Simulation summary

1. CaUO4 [R-3m], element: O: r2SCAN, initial state alone average oxygen 1s XPS binding energy (initial-state estimate) 526.47 eV, maximum O 1s BE difference between sites (initial-state estimate) 0.20 eV
2. bismuth uranate [P-3m1], element: O: r2SCAN, initial state alone average oxygen 1s XPS binding energy (initial-state estimate) 527.48 eV, maximum O 1s BE difference between sites (initial-state estimate) 0.37 eV